crystal, symmetry, case, method, remark, result
orthorhombic Y2W3O12, Pbcn, interstitial H atom, HSE06, further charges may be stable, (1+/1-) transition level above the valence band 4.48 eV; (1+/1-) transition level below the conduction band 1.68 eV
wurtzite AlN, P63mc, Ca–S defect pair (Ca_Al–S_N), HSE06, -, (2+/1+) double donor level above the valence band 0.18 eV; (2+/1+) double donor level below the conduction band 5.42 eV; (1+/0) donor level above the valence band 0.76 eV; (1+/0) donor level below the conduction band 4.84 eV
diopside (CaMgSi2O6), -, Mn replacing Mg, HSE06, -, (2+/1+) double donor level above the valence band 0.90 eV; (2+/1+) double donor level below the conduction band 6.11 eV; (1+/0) donor level above the valence band 2.52 eV; (1+/0) donor level below the conduction band 4.49 eV
Li4TaNb3O12, R3, W on Ta's site, r2SCAN with HSE06 band edges, further charges may be stable, (1+/0) donor level above the valence band 4.20 eV; (1+/0) donor level below the conduction band 0.83 eV
Y4GeTe4, C2/m, "Y vacancy, atomic position 4i: 0.41, 0, 0.09", r2SCAN+rVV10 with HSE06 band edges, further charges may be stable, (1+/2-) transition level above the valence band 0.13 eV; (1+/2-) transition level below the conduction band 0.04 eV
o'-P2O5, Pnma, interstitial H, r2SCAN+rVV10 with HSE06 band edges, -, (1+/1-) transition level above the valence band 4.35 eV; (1+/1-) transition level below the conduction band 3.08 eV
ordered Hf0.5Zr0.5O2, Pc, "Ga–Mg defect pair (Ga_Hf–Mg_Hf), chemically ordered alloy", PBE0, the host may rearrange around Ga_Hf–Mg_Hf(+1); the host may rearrange around Ga_Hf–Mg_Hf(0), (1+/0) donor level above the valence band 1.13 eV
InGaS3, Cmc21, Mg replacing In, r2SCAN+rVV10 with HSE06 band edges, further charges may be stable, (3+/1+) transition level above the valence band 0.05 eV; (3+/1+) transition level below the conduction band 2.72 eV; (1+/0) donor level above the valence band 0.52 eV; (1+/0) donor level below the conduction band 2.25 eV; (0/1-) acceptor level above the valence band 0.61 eV; (0/1-) acceptor level below the conduction band 2.16 eV